DFT results

crystal  theory  remark  result
amorphous yttrium-oxygen (40 at.% Y and 60 at.% O)  r²SCAN+rVV10  a learned potential made the glass  constant-volume specific heat (harmonic approximation, 100 K) 0.192 J g⁻¹ K⁻¹; constant-volume specific heat (harmonic approximation, 150 K) 0.293 J g⁻¹ K⁻¹; constant-volume specific heat (harmonic approximation, 200 K) 0.366 J g⁻¹ K⁻¹; constant-volume specific heat (harmonic approximation, 250 K) 0.415 J g⁻¹ K⁻¹; constant-volume specific heat (harmonic approximation, 300 K) 0.449 J g⁻¹ K⁻¹; constant-volume specific heat (harmonic approximation, 400 K) 0.488 J g⁻¹ K⁻¹
amorphous Al0.5Si0.39Mg0.11Ox  r²SCAN+rVV10  a learned potential made the glass  constant-volume specific heat (harmonic approximation, 500 K) 1.00 J g⁻¹ K⁻¹; constant-volume specific heat (harmonic approximation, 600 K) 1.06 J g⁻¹ K⁻¹
amorphous Zn0.5Ge0.3In0.2Ox  r²SCAN+rVV10  a learned potential made the glass  constant-volume specific heat (harmonic approximation, 100 K) 0.214 J g⁻¹ K⁻¹; constant-volume specific heat (harmonic approximation, 150 K) 0.303 J g⁻¹ K⁻¹; constant-volume specific heat (harmonic approximation, 200 K) 0.371 J g⁻¹ K⁻¹; constant-volume specific heat (harmonic approximation, 250 K) 0.421 J g⁻¹ K⁻¹; constant-volume specific heat (harmonic approximation, 300 K) 0.459 J g⁻¹ K⁻¹; constant-volume specific heat (harmonic approximation, 400 K) 0.508 J g⁻¹ K⁻¹
amorphous tungsten-silicon-phosphorus (70 at.% W, 20 at.% Si and 10 at.% P)  r2SCAN  a learned potential made the glass  constant-volume specific heat (harmonic approximation, 500 K) 0.175 J g⁻¹ K⁻¹; constant-volume specific heat (harmonic approximation, 600 K) 0.177 J g⁻¹ K⁻¹
amorphous Sn0.71Al0.29Ox  r²SCAN+rVV10  a learned potential made the glass  constant-volume specific heat (harmonic approximation, 500 K) 0.511 J g⁻¹ K⁻¹; constant-volume specific heat (harmonic approximation, 600 K) 0.531 J g⁻¹ K⁻¹
amorphous Cu–Nb (72 at.% Cu and 28 at.% Nb)  r2SCAN  a learned potential made the glass; the alloy has partly unmixed  constant-volume specific heat (harmonic approximation, 100 K) 0.224 J g⁻¹ K⁻¹; constant-volume specific heat (harmonic approximation, 150 K) 0.280 J g⁻¹ K⁻¹; constant-volume specific heat (harmonic approximation, 200 K) 0.307 J g⁻¹ K⁻¹; constant-volume specific heat (harmonic approximation, 250 K) 0.320 J g⁻¹ K⁻¹; constant-volume specific heat (harmonic approximation, 300 K) 0.328 J g⁻¹ K⁻¹; constant-volume specific heat (harmonic approximation, 400 K) 0.336 J g⁻¹ K⁻¹
amorphous Ge23Se68Te9  r²SCAN+rVV10  a learned potential made the glass  constant-volume specific heat (harmonic approximation, 100 K) 0.210 J g⁻¹ K⁻¹; constant-volume specific heat (harmonic approximation, 150 K) 0.251 J g⁻¹ K⁻¹; constant-volume specific heat (harmonic approximation, 200 K) 0.271 J g⁻¹ K⁻¹; constant-volume specific heat (harmonic approximation, 250 K) 0.282 J g⁻¹ K⁻¹; constant-volume specific heat (harmonic approximation, 300 K) 0.288 J g⁻¹ K⁻¹; constant-volume specific heat (harmonic approximation, 400 K) 0.295 J g⁻¹ K⁻¹
amorphous La0.53Te0.47Ox  r²SCAN+rVV10  a learned potential made the glass  constant-volume specific heat (harmonic approximation, 100 K) 0.181 J g⁻¹ K⁻¹; constant-volume specific heat (harmonic approximation, 150 K) 0.245 J g⁻¹ K⁻¹; constant-volume specific heat (harmonic approximation, 200 K) 0.290 J g⁻¹ K⁻¹; constant-volume specific heat (harmonic approximation, 250 K) 0.322 J g⁻¹ K⁻¹; constant-volume specific heat (harmonic approximation, 300 K) 0.344 J g⁻¹ K⁻¹; constant-volume specific heat (harmonic approximation, 400 K) 0.373 J g⁻¹ K⁻¹
amorphous Si44Te56  r²SCAN+rVV10  a learned potential made the glass  constant-volume specific heat (harmonic approximation, 500 K) 0.286 J g⁻¹ K⁻¹; constant-volume specific heat (harmonic approximation, 600 K) 0.290 J g⁻¹ K⁻¹
amorphous Ge–Te–S (17 at.% Ge, 33 at.% Te and 50 at.% S)  r²SCAN+rVV10  a learned potential made the glass  constant-volume specific heat (harmonic approximation, 100 K) 0.218 J g⁻¹ K⁻¹; constant-volume specific heat (harmonic approximation, 150 K) 0.267 J g⁻¹ K⁻¹; constant-volume specific heat (harmonic approximation, 200 K) 0.296 J g⁻¹ K⁻¹; constant-volume specific heat (harmonic approximation, 250 K) 0.313 J g⁻¹ K⁻¹; constant-volume specific heat (harmonic approximation, 300 K) 0.324 J g⁻¹ K⁻¹; constant-volume specific heat (harmonic approximation, 400 K) 0.336 J g⁻¹ K⁻¹
amorphous Ni–Zr–Ti (64 at.% Ni, 19 at.% Zr and 17 at.% Ti)  r2SCAN  a learned potential made the glass; some cells are partly ordered  constant-volume specific heat (harmonic approximation, 500 K) 0.386 J g⁻¹ K⁻¹; constant-volume specific heat (harmonic approximation, 600 K) 0.389 J g⁻¹ K⁻¹
amorphous Si59Al41 oxynitride with 47% N  r²SCAN+rVV10  a learned potential made the glass  constant-volume specific heat (harmonic approximation, 500 K) 0.980 J g⁻¹ K⁻¹; constant-volume specific heat (harmonic approximation, 600 K) 1.04 J g⁻¹ K⁻¹
amorphous Si66H34 at 2.067 g/cm³  r²SCAN+rVV10  a learned potential made the glass  constant-volume specific heat (harmonic approximation, 500 K) 1.04 J g⁻¹ K⁻¹; constant-volume specific heat (harmonic approximation, 600 K) 1.09 J g⁻¹ K⁻¹
amorphous Ti66W22Nb12 oxide  r²SCAN+rVV10  a learned potential made the glass  constant-volume specific heat (harmonic approximation, 100 K) 0.195 J g⁻¹ K⁻¹; constant-volume specific heat (harmonic approximation, 150 K) 0.302 J g⁻¹ K⁻¹; constant-volume specific heat (harmonic approximation, 200 K) 0.386 J g⁻¹ K⁻¹; constant-volume specific heat (harmonic approximation, 250 K) 0.449 J g⁻¹ K⁻¹; constant-volume specific heat (harmonic approximation, 300 K) 0.497 J g⁻¹ K⁻¹; constant-volume specific heat (harmonic approximation, 400 K) 0.560 J g⁻¹ K⁻¹
amorphous Ta0.75Ti0.14Hf0.11Ox  r²SCAN+rVV10  a learned potential made the glass  constant-volume specific heat (harmonic approximation, 100 K) 0.131 J g⁻¹ K⁻¹; constant-volume specific heat (harmonic approximation, 150 K) 0.195 J g⁻¹ K⁻¹; constant-volume specific heat (harmonic approximation, 200 K) 0.244 J g⁻¹ K⁻¹; constant-volume specific heat (harmonic approximation, 250 K) 0.282 J g⁻¹ K⁻¹; constant-volume specific heat (harmonic approximation, 300 K) 0.310 J g⁻¹ K⁻¹; constant-volume specific heat (harmonic approximation, 400 K) 0.348 J g⁻¹ K⁻¹
amorphous silicon calcium oxynitride (Si0.61Ca0.39O0.723N0.591)  r²SCAN+rVV10  a learned potential made the glass  constant-volume specific heat (harmonic approximation, 100 K) 0.256 J g⁻¹ K⁻¹; constant-volume specific heat (harmonic approximation, 150 K) 0.406 J g⁻¹ K⁻¹; constant-volume specific heat (harmonic approximation, 200 K) 0.529 J g⁻¹ K⁻¹; constant-volume specific heat (harmonic approximation, 250 K) 0.629 J g⁻¹ K⁻¹; constant-volume specific heat (harmonic approximation, 300 K) 0.709 J g⁻¹ K⁻¹; constant-volume specific heat (harmonic approximation, 400 K) 0.826 J g⁻¹ K⁻¹
amorphous Zn0.69In0.2Ga0.06Si0.05Ox  r²SCAN+rVV10  a learned potential made the glass  constant-volume specific heat (harmonic approximation, 100 K) 0.219 J g⁻¹ K⁻¹; constant-volume specific heat (harmonic approximation, 150 K) 0.309 J g⁻¹ K⁻¹; constant-volume specific heat (harmonic approximation, 200 K) 0.377 J g⁻¹ K⁻¹; constant-volume specific heat (harmonic approximation, 250 K) 0.426 J g⁻¹ K⁻¹; constant-volume specific heat (harmonic approximation, 300 K) 0.462 J g⁻¹ K⁻¹; constant-volume specific heat (harmonic approximation, 400 K) 0.507 J g⁻¹ K⁻¹
amorphous In0.37Hf0.25Ga0.2Zn0.18Ox  r²SCAN+rVV10  a learned potential made the glass  constant-volume specific heat (harmonic approximation, 100 K) 0.161 J g⁻¹ K⁻¹; constant-volume specific heat (harmonic approximation, 150 K) 0.233 J g⁻¹ K⁻¹; constant-volume specific heat (harmonic approximation, 200 K) 0.288 J g⁻¹ K⁻¹; constant-volume specific heat (harmonic approximation, 250 K) 0.329 J g⁻¹ K⁻¹; constant-volume specific heat (harmonic approximation, 300 K) 0.358 J g⁻¹ K⁻¹; constant-volume specific heat (harmonic approximation, 400 K) 0.395 J g⁻¹ K⁻¹
amorphous Ge–As–Sb–Te (8 at.% Ge, 39 at.% As, 16 at.% Sb and 37 at.% Te)  r²SCAN+rVV10  a learned potential made the glass  constant-volume specific heat (harmonic approximation, 100 K) 0.187 J g⁻¹ K⁻¹; constant-volume specific heat (harmonic approximation, 150 K) 0.214 J g⁻¹ K⁻¹; constant-volume specific heat (harmonic approximation, 200 K) 0.227 J g⁻¹ K⁻¹; constant-volume specific heat (harmonic approximation, 250 K) 0.233 J g⁻¹ K⁻¹; constant-volume specific heat (harmonic approximation, 300 K) 0.237 J g⁻¹ K⁻¹; constant-volume specific heat (harmonic approximation, 400 K) 0.240 J g⁻¹ K⁻¹
amorphous Ge28S52Se20  r²SCAN+rVV10  a learned potential made the glass  constant-volume specific heat (harmonic approximation, 500 K) 0.453 J g⁻¹ K⁻¹; constant-volume specific heat (harmonic approximation, 600 K) 0.459 J g⁻¹ K⁻¹
amorphous TiGeOx (Ti:Ge = 67:33)  r²SCAN+rVV10  a learned potential made the glass  constant-volume specific heat (harmonic approximation, 100 K) 0.233 J g⁻¹ K⁻¹; constant-volume specific heat (harmonic approximation, 150 K) 0.363 J g⁻¹ K⁻¹; constant-volume specific heat (harmonic approximation, 200 K) 0.466 J g⁻¹ K⁻¹; constant-volume specific heat (harmonic approximation, 250 K) 0.546 J g⁻¹ K⁻¹; constant-volume specific heat (harmonic approximation, 300 K) 0.607 J g⁻¹ K⁻¹; constant-volume specific heat (harmonic approximation, 400 K) 0.689 J g⁻¹ K⁻¹
amorphous Ge29Se46S25  r²SCAN+rVV10  a learned potential made the glass  constant-volume specific heat (harmonic approximation, 500 K) 0.369 J g⁻¹ K⁻¹; constant-volume specific heat (harmonic approximation, 600 K) 0.373 J g⁻¹ K⁻¹
amorphous hafnium aluminum silicon oxynitride (Hf0.68Al0.17Si0.15O0.766N0.766)  r²SCAN+rVV10  a learned potential made the glass  constant-volume specific heat (harmonic approximation, 500 K) 0.356 J g⁻¹ K⁻¹; constant-volume specific heat (harmonic approximation, 600 K) 0.371 J g⁻¹ K⁻¹
amorphous Zr-Hf-O (cation ratio Zr:Hf = 57:43)  r²SCAN+rVV10  a learned potential made the glass  constant-volume specific heat (harmonic approximation, 500 K) 0.416 J g⁻¹ K⁻¹; constant-volume specific heat (harmonic approximation, 600 K) 0.430 J g⁻¹ K⁻¹